When Ba4SiI4 in C2/m is calculated with r2SCAN+rVV10, the field gradient Vzz (Si) is 0.69 ×10²¹ V/m² and the field gradient's asymmetry (Si) is 0.43. When NbTaLaGe2 in I-4m2 is calculated with r2SCAN, the field gradient Vzz (La) is -9.69 ×10²¹ V/m², the field gradient's asymmetry (La) is 0.00, the quadrupole coupling size (La) is 48.3 MHz, the highest NQR line (La) is 10.3 MHz, the field gradient Vzz (Ta) is 9.75 ×10²¹ V/m² and the field gradient's asymmetry (Ta) is 0.00. When Sc5Rh4Zn in P4/mmm is calculated with r2SCAN, the field gradient Vzz (Zn) is 2.23 ×10²¹ V/m², the field gradient's asymmetry (Zn) is 0.00, the quadrupole coupling size (Zn) is 6.57 MHz and the highest NQR line (Zn) is 1.97 MHz. When Hf2MnK2Se6 in C2/m is calculated with r2SCAN+rVV10, the field gradient Vzz (K) is -1.86 ×10²¹ V/m², the field gradient's asymmetry (K) is 0.09, the quadrupole coupling size (K) is 2.71 MHz, the highest NQR line (K) is 1.36 MHz, the field gradient Vzz (Mn) is 0.192 ×10²¹ V/m² and the field gradient's asymmetry (Mn) is 0.32. We ran r2SCAN+rVV10 on SnCdAg2Se2S2 in C2 and found that its field gradient Vzz (Ag) is -5.24 ×10²¹ V/m², its field gradient's asymmetry (Ag) is 0.30, its field gradient Vzz (Cd) is 3.63 ×10²¹ V/m², its field gradient's asymmetry (Cd) is 0.04, its field gradient Vzz (Sn) is 0.59 ×10²¹ V/m² and its field gradient's asymmetry (Sn) is 0.83. When Zn2Li8Ge3 in R-3c is calculated with r2SCAN, the field gradient Vzz (Zn) is 9.34 ×10²¹ V/m², the field gradient's asymmetry (Zn) is 0.00, the quadrupole coupling size (Zn) is 27.6 MHz, the highest NQR line (Zn) is 8.27 MHz, the field gradient Vzz (Ge) is 4.95 ×10²¹ V/m² and the field gradient's asymmetry (Ge) is 0.59. When SrRh2Al2 in P4/nmm is calculated with r2SCAN, the field gradient Vzz (Sr) is -0.90 ×10²¹ V/m², the field gradient's asymmetry (Sr) is 0.00, the quadrupole coupling size (Sr) is 6.67 MHz and the highest NQR line (Sr) is 1.11 MHz. When Al2PdIrFe2Ti2 in P-4m2 is calculated with r2SCAN, the field gradient Vzz (Ti) is -1.44 ×10²¹ V/m², the field gradient's asymmetry (Ti) is 0.97, the quadrupole coupling size (Ti) is 8.57 MHz, the highest NQR line (Ti) is 1.65 MHz, the field gradient Vzz (Pd) is 0.90 ×10²¹ V/m² and the field gradient's asymmetry (Pd) is 0.54. When HfCo2Si in Cmcm is calculated with r2SCAN, the field gradient Vzz (Co) is 5.26 ×10²¹ V/m², the field gradient's asymmetry (Co) is 0.29, the quadrupole coupling size (Co) is 53.4 MHz, the highest NQR line (Co) is 11.4 MHz, the field gradient Vzz (Hf) is 9.14 ×10²¹ V/m² and the field gradient's asymmetry (Hf) is 0.80. We ran r2SCAN+U+rVV10 on MoCu2RbBr8 in P-1 and found that its field gradient Vzz (Rb) is 2.76 ×10²¹ V/m², its field gradient's asymmetry (Rb) is 0.89, its quadrupole coupling size (Rb) is 8.91 MHz, its highest NQR line (Rb) is 5.00 MHz, its field gradient Vzz (Cu) is -12.6 ×10²¹ V/m² and its field gradient's asymmetry (Cu) is 0.11. We ran r2SCAN on RuYF6 in R-3 and found that its field gradient Vzz (Y) is -1.12 ×10²¹ V/m², its field gradient's asymmetry (Y) is 0.00, its field gradient Vzz (Ru) is 20.7 ×10²¹ V/m², its field gradient's asymmetry (Ru) is 0.00, its quadrupole coupling size (Ru) is 231 MHz and its highest NQR line (Ru) is 69.2 MHz. We ran r2SCAN+rVV10 on SnGa4Se7 in Pc and found that its field gradient Vzz (Sn) is -13.3 ×10²¹ V/m² and its field gradient's asymmetry (Sn) is 0.46. When KTl2GaF6 in Fm-3m is calculated with r2SCAN, the field gradient Vzz (K) is 0.00 ×10²¹ V/m², the field gradient Vzz (Tl) is 0.00 ×10²¹ V/m², the field gradient Vzz (Ga) is 0.00 ×10²¹ V/m², the field gradient Vzz (F) is 6.85 ×10²¹ V/m² and the field gradient's asymmetry (F) is 0.00. We ran r2SCAN on In2Cu5Ti in P4/mmm and found that its field gradient Vzz (Ti) is -1.47 ×10²¹ V/m², its field gradient's asymmetry (Ti) is 0.48, its quadrupole coupling size (Ti) is 8.75 MHz and its highest NQR line (Ti) is 1.83 MHz. We ran r2SCAN+rVV10 on gallium triiodide in P2_1/c and found that its field gradient Vzz (Ga) is -7.97 ×10²¹ V/m², its field gradient's asymmetry (Ga) is 0.65, its quadrupole coupling size (Ga) is 33.0 MHz and its highest NQR line (Ga) is 17.6 MHz. When TlCs2HCl6 in I4mm is calculated with r2SCAN+rVV10, the field gradient Vzz (H) is 2.39 ×10²¹ V/m², the field gradient's asymmetry (H) is 0.00, the quadrupole coupling size (H) is 0.165 MHz and the highest NQR line (H) is 0.124 MHz.